First-principles data

ZrTa3S8 (Pmma) was studied in vdW-DF-cx, where its magnetic moment per formula unit equals 0.00 μB. VFe (Pm-3m) was studied in r2SCAN meta-GGA (remark: doubtful), where its total magnetic moment equals 0.83 μB per formula unit. LaCrO3 (R-3c) was studied in r2SCAN meta-GGA (remark: not the ground state), where its total magnetic moment equals 3.0 μB per formula unit. Within r2SCAN meta-GGA, CoRh2Sc6 (Fmmm, orthorhombic) is found to have a magnetic moment of 3.14 μB/formula unit. Within mBEEF, Co3Pd (P-6m2, hexagonal) is found to have a magnetic moment per formula unit of 5.70 μB. Cr5KSe4Te4 (C2/m, monoclinic) was studied in r2SCAN meta-GGA, where its total magnetic moment equals 0.00 μB per formula unit. LaMnCoGe (R3m) was studied in DFT-LDA (remark: another spin order may be lower), where its total spin moment equals 2.5 μB/formula unit. AuMn3Zn (I4mm, tetragonal) was studied in r2SCAN meta-GGA, where its total magnetic moment per formula unit equals 3.66 μB.